First-principles data

* orthorhombic TcRu3(001) surface (Pmmn): r2SCAN meta-GGA work function 4.66 eV
* rhombohedral Sn2Ge4Te7 (R-3m): r2SCAN+rVV10 wavelength (dip in reflectance) 440 nm, reflectance (dip in reflectance) 62 %
* orthorhombic NiPt2Zn (Cmmm): r2SCAN meta-GGA magnetisation 0.24 T, spin polarisation at Fermi level -42 %
* matlockite-type BaHBr(001) with a rhombohedral Bi(01-15) overlayer: r2SCAN+rVV10 with HSE06 band edges (remark: this method failed a lab check: a barrier's change between two metals on one substrate) electron barrier 1.97 eV, hole barrier 2.11 eV
* tetragonal HgBeSe2 (I-42d): r2SCAN + spin-orbit coupling undoped Seebeck coefficient (900 K) -474 μV/K
* trigonal SrRuOsO6 (P312): r2SCAN meta-GGA electron mass (in the ab plane) 13 m_e, electron mass (along c) 2.4 m_e
* tetragonal LaAgZnGe2 (I-4m2): r2SCAN meta-GGA field gradient Vzz (Zn) -2.36 ×10²¹ V/m², field gradient's asymmetry (Zn) 0.00, quadrupole coupling size (Zn) 6.96 MHz, highest NQR line (Zn) 2.09 MHz, field gradient Vzz (Ge) 9.17 ×10²¹ V/m², field gradient's asymmetry (Ge) 0.40
* perovskite barium zirconium sulfide (Pnma): HSEsol formation energy -2.09 eV per atom